{"compound": "orthorhombic perovskite BaHfS₃ (001)", "system": "2 S termination above S", "method": "r²SCAN", "surface energy [J/m^2]": 0.66}
{"compound": "hexagonal HfRhAs (101̄0)", "space_group": "P6̄2m", "system": "film thickness 17.2 Å", "method": "r²SCAN", "surface energy [J/m^2]": 1.95}
{"compound": "tetragonal La₂SiO₃S₂ (001)", "space_group": "I4/m", "method": "r²SCAN", "surface energy [J/m^2]": 0.82}
{"compound": "rhombohedral Na₂YScS₄ (011̄5)", "space_group": "R3̄m", "method": "r²SCAN", "surface energy [J/m^2]": 0.61}
{"compound": "rhombohedral Ca₃MoO₆ (112̄0)", "space_group": "R3̄", "method": "r²SCAN", "remark": "may be polar", "surface energy [J/m^2]": 1.81}
{"compound": "orthorhombic ScSbTe (001)", "space_group": "Pnma", "system": "film thickness 14.5 Å", "method": "BEEF-vdW", "remark": "doubtful: it includes the strain energy of another functional's geometry", "surface energy [J/m^2]": 0.48}
{"compound": "tetragonal ordered Hf₀.₅Zr₀.₅N (001)", "space_group": "P4/mmm", "method": "r²SCAN", "surface energy [J/m^2]": 1.63}
{"compound": "theta-Al₂O₃ (100)", "method": "r²SCAN", "surface energy [J/m^2]": 0.81, "expt.": "Al2O3 (phase not stated): mean surface energy 0.905 J/m² (face)"}
{"compound": "NiZnAs", "space_group": "P-42m", "system": "(101) surface, no spin", "method": "r²SCAN", "surface energy [J/m^2]": 0.83}
{"compound": "monoclinic Hg₄Po₃Te (010)", "space_group": "Pm", "method": "r2SCAN+rVV10", "surface energy [J/m^2]": 0.17}
{"compound": "tetragonal SrLa₂Se₄ (100)", "space_group": "I4̄2d", "method": "r²SCAN", "surface energy [J/m^2]": 0.63}
{"compound": "NiAs-type CrTe (101̄0)", "system": "Te termination above 2 Cr", "method": "r²SCAN", "surface energy [J/m^2]": 0.47}
{"compound": "trigonal LaO (011̄3)", "space_group": "P3̄m1", "method": "r2SCAN+rVV10", "surface energy [J/m^2]": 0.86}
{"compound": "hexagonal HfMoP (112̄0)", "space_group": "P6̄2m", "method": "r²SCAN", "surface energy [J/m^2]": 2.62}
{"compound": "cubic CaYAuGe (110)", "space_group": "F4̄3m", "system": "film thickness 10.1 Å", "method": "LDA", "remark": "doubtful: it includes the strain energy of another functional's geometry", "surface energy [J/m^2]": 1.09}
{"compound": "hexagonal TaMo₃C₂N₂ (112̄0)", "space_group": "P6̄m2", "system": "film thickness 4.3 Å", "method": "HSE06", "remark": "doubtful: it includes the strain energy of another functional's geometry", "surface energy [J/m^2]": 3.27}
{"compound": "orthorhombic CaAuIn (100)", "space_group": "Pnma", "system": "film thickness 7.3 Å", "method": "PET-OMAD-S (machine-learned potential)", "surface energy [J/m^2]": 0.79}
{"compound": "CoP", "space_group": "Pnma", "system": "(011) surface, ending in P over Co", "method": "r²SCAN", "surface energy [J/m^2]": 1.13}
{"compound": "rhombohedral NaGe₃₀MoTe₈Se₂₄ (101̄1)", "space_group": "R3m", "method": "r2SCAN+rVV10", "surface energy [J/m^2]": 0.35}
{"compound": "hexagonal NaNbS₂ (101̄4)", "space_group": "P6₃/mmc", "system": "S termination above S", "method": "r²SCAN", "surface energy [J/m^2]": 1.24}
{"compound": "orthorhombic NaErTi₂O₆ (010)", "space_group": "Pmn2₁", "method": "r2SCAN+rVV10", "surface energy [J/m^2]": 1.27}
{"compound": "monoclinic Mg₃Ga₂Se₆ (100)", "space_group": "C2", "method": "r²SCAN", "surface energy [J/m^2]": 0.51}
{"compound": "hexagonal Sc₂MnCo₃ (112̄3)", "space_group": "P6₃/mmc", "method": "r2SCAN+rVV10", "surface energy [J/m^2]": 2.33}
{"compound": "trigonal K₂PdC₂ (213̄0)", "space_group": "P3̄m1", "method": "r²SCAN", "surface energy [J/m^2]": 0.37}